- CsBF4 (space group I41/amd): r²SCAN mass per unit volume 3.57 g/cm3, energy relative to competing phases -237 meV atom⁻¹, cohesive energy of the solid 4.99 eV/atom; vs expt.: CsBF4 (barite type, Pnma): density 3.305 g/cm³
- stannite Cu₂HgGeTe₄: r²SCAN mass per unit volume 6.59 g/cm3, energy relative to competing phases 1 meV atom⁻¹, cohesive energy of the solid 2.80 eV/atom, DOS at the Fermi level 0.032 per eV per atom; vs expt.: density 6.783 g/cm³ (stannite, 300 K, X-ray)
- ScRu₂Cu₃Zn₄ (space group P4/mmm, No. 123): r²SCAN mass per unit volume 8.58 g/cm3, cohesive energy of the solid 3.55 eV/atom, DOS at the Fermi level 0.60 per eV per atom
- GdAu₄Zn₂ (space group I4/mmm, No. 139): r²SCAN mass per unit volume 14.00 g/cm3, cohesive energy of the solid 3.49 eV/atom, DOS at the Fermi level 0.41 per eV per atom
- Li₂ZnGe (space group F4̄3m, No. 216): r²SCAN mass per unit volume 4.45 g/cm3, energy relative to competing phases 25 meV atom⁻¹, cohesive energy of the solid 2.49 eV/atom; vs expt.: Li2ZnGe (low-temperature β, Li2ZnSi type, P-3m1): density 3.77 g/cm³ (X-ray density, X-ray diffraction)
- Zr₆Ta₃Mo₂C₉ (space group C2/m, No. 12): r²SCAN mass per unit volume 8.89 g/cm3, energy relative to competing phases 96 meV atom⁻¹, cohesive energy of the solid 7.63 eV/atom, DOS at the Fermi level 0.28 per eV per atom
- orthorhombic CaZrO₃: r²SCAN mass per unit volume 4.62 g/cm3, energy relative to competing phases -20 meV atom⁻¹, cohesive energy of the solid 6.85 eV/atom; vs expt.: density 4.621 g/cm³ (perovskite type, X-ray cell volume)
- RbVBr₃ (space group P6₃/mmc, No. 194): r²SCAN+U+rVV10 mass per unit volume 4.22 g/cm3, energy relative to competing phases -30 meV atom⁻¹
- Ag₃SO₄ (space group Fm3̄m, No. 225): DFT-LDA mass per unit volume 6.82 g/cm3
- Eu₆Sn₂NF (space group Fm3̄m, No. 225): r²SCAN mass per unit volume 7.58 g/cm3, energy relative to competing phases -20 meV atom⁻¹, cohesive energy of the solid 3.93 eV/atom, DOS at the Fermi level 0.38 per eV per atom
- ErTl₃ (space group Pm3̄m, No. 221): r²SCAN mass per unit volume 12.45 g/cm3, energy relative to competing phases -6 meV atom⁻¹, DOS at the Fermi level 0.48 per eV per atom
- NaAuTe (space group P6₃/mmc, No. 194): r²SCAN+rVV10 mass per unit volume 7.49 g/cm3, energy relative to competing phases 14 meV atom⁻¹, cohesive energy of the solid 3.03 eV/atom, DOS at the Fermi level 0.02 per eV per atom
- Sr₂Au₉Cd₈ (space group R3̄m, No. 166): r²SCAN mass per unit volume 11.73 g/cm3, energy relative to competing phases 69 meV atom⁻¹, cohesive energy of the solid 2.61 eV/atom, DOS at the Fermi level 0.39 per eV per atom
- PrCoGe (space group P4/nmm): r²SCAN mass per unit volume 7.41 g/cm3, DOS at the Fermi level 0.47 per eV per atom
- CuCr₂S₄ (space group P2₁/m, No. 11): GGA-PBE mass per unit volume 4.24 g/cm3, energy relative to competing phases 201 meV atom⁻¹, cohesive energy of the solid 3.87 eV/atom, DOS at the Fermi level 0.41 per eV per atom
- Te8IBr (space group P1): rev-vdW-DF2 mass per unit volume 5.94 g/cm3, energy relative to competing phases 30 meV atom⁻¹
- C2N4S2 (space group C2/m): r²SCAN mass per unit volume 1.83 g/cm3, energy relative to competing phases 385 meV atom⁻¹, cohesive energy of the solid 4.66 eV/atom
- FeNiSi₂ (space group P2₁, No. 4): r²SCAN mass per unit volume 6.58 g/cm3, energy relative to competing phases 6 meV atom⁻¹, cohesive energy of the solid 5.05 eV/atom, DOS at the Fermi level 0.13 per eV per atom
- Cs₂CuNiO₄ (space group P4₂/m, No. 84): r²SCAN+U mass per unit volume 5.37 g/cm3, energy relative to competing phases 225 meV atom⁻¹
- La₃V₄O₁₂ (space group Pmmm, No. 47): GGA-PBE mass per unit volume 5.90 g/cm3, energy relative to competing phases 49 meV atom⁻¹, cohesive energy of the solid 6.63 eV/atom, DOS at the Fermi level 0.18 per eV per atom
- Li₃La₃Bi₄ (space group I4̄3d, No. 220): GGA-PBE mass per unit volume 7.83 g/cm3, energy relative to competing phases 130 meV atom⁻¹, cohesive energy of the solid 3.51 eV/atom
- V₃Fe (space group Pm3̄n, No. 223): r²SCAN mass per unit volume 6.96 g/cm3, energy relative to competing phases 13 meV atom⁻¹, cohesive energy of the solid 4.74 eV/atom, DOS at the Fermi level 0.89 per eV per atom
- rocksalt NbC, -0.75% [001] uniaxial strain: GGA-PBEsol mass per unit volume 7.950 g/cm3, avg. NN distance r_NN 2.208 Å, minimum first-shell distance around Nb 2.208 Å, longest Nb–X distance (X = first-shell neighbor) 2.227 Å, mean lateral strain ε_lat 0.114 %; vs expt.: unstrained NbC (Fm-3m): density 7780 kg/m³ (298 K)
- Ta₃NbCoOs₃ (space group R3̄m, No. 166): r²SCAN mass per unit volume 16.75 g/cm3, cohesive energy of the solid 7.69 eV/atom, DOS at the Fermi level 0.84 per eV per atom